{"compound": "SnZnCu₂SeS₃", "space_group": "No. 1", "method": "r2SCAN", "compression modulus [GPa]": 74}
{"compound": "Pt₅SiSb", "space_group": "No. 123", "method": "r2SCAN+rVV10", "cell volume per atom [Å^3/atom]": 15.9}
{"compound": "CdMg₂Se₃", "space_group": "No. 9", "method": "r2SCAN and r2SCAN+rVV10", "remark": "signs depend on the cell's orientation", "ionic Pockels coefficient r33 [pm/V]": 0.26, "ionic Pockels coefficient r21 [pm/V]": 0.11, "ionic Pockels coefficient r62 [pm/V]": 0.03, "ionic Pockels coefficient r11 [pm/V]": 0.03, "ionic Pockels coefficient r23 [pm/V]": -0.05, "ionic Pockels coefficient r42 [pm/V]": -0.05}
{"compound": "BiAgOS", "space_group": "No. 129", "method": "HSE06 + spin-orbit coupling", "600 K conductivity-to-relaxation-time ratio (undoped) [×10¹⁸ per Ω m s]": 0.00013, "900 K conductivity-to-relaxation-time ratio (undoped) [×10¹⁸ per Ω m s]": 0.0089}
{"compound": "amorphous La2O3", "system": "Gd on La's site, mean over sites, Fermi level at the valence band's top, against hcp Gd and double hcp La", "method": "r2SCAN", "remark": "the same calculation in HSE06 failed its lab check; a learned potential made the glass", "formation energy of the +1 charge state [eV]": -0.16, "formation energy of the 0 charge state [eV]": -0.07, "formation energy of the -1 charge state [eV]": 3.21}
{"compound": "SnZn₅La₆", "space_group": "No. 65", "method": "r2SCAN", "N(E_F) with SOC [per eV per atom]": 1.12}
{"compound": "RhPbH₂F₈", "space_group": "No. 12", "method": "r2SCAN+rVV10", "separation of the two highest valence bands in the VBM spin channel [eV]": 0.23}
{"compound": "IrNiY₂Si₄", "space_group": "No. 38", "method": "r2SCAN", "compression modulus [GPa]": 134}